First-principles data

Q: What does PET-OMAD-S+D3(BJ) (machine-learned potential) give for a free-standing 2D crystal of GaIn2Se2S (Cm) (2L)?
A: The energy of cleavage is 0.5 J/m^2.

Task: estimate the r²SCAN+D3(BJ) result for a free-standing 2D crystal of monoclinic TaTe2 (C2/m) (number of layers: 1).
Answer: energy of cleavage 0.5 J/m^2

Q: What does vdW-DF-C09 give for a sheet of C (R-3m) (1 layer)?
A: The energy of cleavage is 0.5 J/m^2.

Q: What does rVV10 give for a free-standing 2D crystal of Fe2P2S3Se3 (Cm) (number of layers: 1)?
A: The energy of cleavage is 0.4 J/m^2.

Task: estimate the r²SCAN+rVV10 result for a free-standing 2D crystal of SnGeSeTe (Pm) (2L) (remark: doubtful).
Answer: energy of cleavage 0.5 J/m^2

Task: estimate the PET-OMAD-S+D3(BJ) (machine-learned potential) result for a sheet of HfSSe (P2/m) (3 layers).
Answer: energy of cleavage 0.7 J/m^2

Task: estimate the MACE-MPA-0+D3(BJ) (machine-learned potential) result for a free-standing 2D crystal of BiLiCl2Br2 (Cmmm) (2L).
Answer: energy of cleavage 0.2 J/m^2

Task: estimate the PET-OMat-S+D3(BJ) (machine-learned potential) result for a sheet of Bi2Sb2SeTe5 (P2/m) (2 layers).
Answer: energy of cleavage 0.4 J/m^2

Q: What does PET-MAD-S 1.6+D3(BJ) (machine-learned potential) give for a free-standing 2D crystal of 4H-SnS2 (P6_3mc) (4L)?
A: The energy of cleavage is 0.3 J/m^2.

Q: What does PET-OMAD-S+D3(BJ) (machine-learned potential) give for a free-standing 2D crystal of ZrPCl (P3m1) (2L)?
A: The energy of cleavage is 0.6 J/m^2.

Q: What does DFT-LDA give for a sheet of BN (P-6m2) (3 layers)?
A: The energy of cleavage is 0.2 J/m^2.

Q: What does r²SCAN+rVV10 give for a free-standing 2D crystal of rhombohedral Bi2Te3 (number of layers: 1)?
A: The energy of cleavage is 0.3 J/m^2.